First-principles data

- Ba1 Rh3 Si2 in Imma: DFT-r2SCAN ε′(633 nm) 3.5, imaginary part of the dielectric function at 633 nm 17
- Co1 Si2 Y1 in Cmcm: DFT-r2SCAN ε′(633 nm) 1.8, imaginary part of the dielectric function at 633 nm 11
- C1 Hf1 Sn1 Zr1 in P-3m1: DFT-r2SCAN ε′(633 nm) 3.4, imaginary part of the dielectric function at 633 nm 16
- Mg1 Rh6 Ru1 in P4/mmm: DFT-r2SCAN ε′(633 nm) -32, imaginary part of the dielectric function at 633 nm 39
- Al5 Pd1 Ru4 in P4/mmm: DFT-r2SCAN ε′(633 nm) -1.7, imaginary part of the dielectric function at 633 nm 7.2
- Au4 Ba1 Mg2 Zn1 in R-3m: DFT-r2SCAN ε′(633 nm) -11, imaginary part of the dielectric function at 633 nm 25
- PdPtCuAl in Pmmm: DFT-r2SCAN ε′(633 nm) -5.6, imaginary part of the dielectric function at 633 nm 22
- Ga4 La1 Pt2 Rh1 in R-3m: DFT-r2SCAN ε′(633 nm) -0.76, imaginary part of the dielectric function at 633 nm 14
- Al3 Ga1 Pd4 Y2 in P-4m2: DFT-r2SCAN ε′(633 nm) -11, imaginary part of the dielectric function at 633 nm 9.1
- CrCo2Ni9 in P4/mmm: DFT-r2SCAN ε′(633 nm) -13, imaginary part of the dielectric function at 633 nm 26
- Ir2 Y2 Zn1 in C2/c: DFT-r2SCAN ε′(633 nm) 1.3, imaginary part of the dielectric function at 633 nm 19
- Ca1 Ga2 Ir1 Pd1 in P4/nmm: DFT-r2SCAN ε′(633 nm) -9.0, imaginary part of the dielectric function at 633 nm 18
- Ge1 Pt1 in C2/m: DFT-r2SCAN ε′(633 nm) 3.9, imaginary part of the dielectric function at 633 nm 19
- La1 Mg1 P2 Pd2 in P-3m1: DFT-r2SCAN ε′(633 nm) 3.6, imaginary part of the dielectric function at 633 nm 7.2
- Ca1 Ir1 Nb1 in P4/nmm: DFT-r2SCAN ε′(633 nm) 7.3, imaginary part of the dielectric function at 633 nm 13
- Ca5 Pt2 Sb1 in I4/mcm: DFT-r2SCAN ε′(633 nm) 3.2, imaginary part of the dielectric function at 633 nm 9.2
- ScZr2Ti2 in P4/mbm: DFT-r2SCAN ε′(633 nm) -2.3, imaginary part of the dielectric function at 633 nm 28
- Ga2 Pd1 Rh2 in P4/mbm: DFT-r2SCAN ε′(633 nm) -9.4, imaginary part of the dielectric function at 633 nm 19
- Al2 Cu1 La1 Zn1 in Imm2: DFT-r2SCAN ε′(633 nm) -1.2, imaginary part of the dielectric function at 633 nm 22
- Er7 Ni2 Te2 in Imm2: DFT-r2SCAN ε′(633 nm) 0.71, imaginary part of the dielectric function at 633 nm 13
- LaZr4Zn5 in P4/mmm: DFT-r2SCAN ε′(633 nm) 4.7, imaginary part of the dielectric function at 633 nm 24
- Hf2 In3 Zr3 in Immm: DFT-r2SCAN ε′(633 nm) -0.04, imaginary part of the dielectric function at 633 nm 21
- Au1 Pt2 Sc1 in I4/mmm: DFT-r2SCAN ε′(633 nm) 3.8, imaginary part of the dielectric function at 633 nm 30
- S8 Sc1 Sr3 Y3 in R-3m: DFT-r2SCAN ε′(633 nm) 2.6, imaginary part of the dielectric function at 633 nm 0.61
- Hf1 Sc1 Zn3 in Cmcm: DFT-r2SCAN ε′(633 nm) -4.4, imaginary part of the dielectric function at 633 nm 12
- Ca1 In4 Y1 in Pmmm: DFT-r2SCAN ε′(633 nm) -6.0, imaginary part of the dielectric function at 633 nm 28
- Y4Ru2Ag in R-3m: DFT-r2SCAN ε′(633 nm) -3.5, imaginary part of the dielectric function at 633 nm 21
- L12 LaSn3: DFT-r2SCAN ε′(633 nm) -15, imaginary part of the dielectric function at 633 nm 24
- Pd1 S2 Se1 Y4 in P2/m: DFT-r2SCAN ε′(633 nm) -0.12, imaginary part of the dielectric function at 633 nm 9.4
- Ga2 Rh1 Sc1 in Cmcm: DFT-r2SCAN ε′(633 nm) -3.6, imaginary part of the dielectric function at 633 nm 14
- Pt1 Ru3 Y2 in R-3m: DFT-r2SCAN ε′(633 nm) -12, imaginary part of the dielectric function at 633 nm 35
- Hf6 Ru1 Te2 in P-62m: DFT-r2SCAN ε′(633 nm) 0.45, imaginary part of the dielectric function at 633 nm 21